Computed values

YNi3Ga2 (space group P6/mmm) by r²SCAN -> interband ε2 (0.5 eV) 81, interband ε2 (0.75 eV) 52, interband ε2 (1 eV) 33, interband ε2 (1.25 eV) 25, interband ε2 (1.5 eV) 24, interband ε2 (2 eV) 19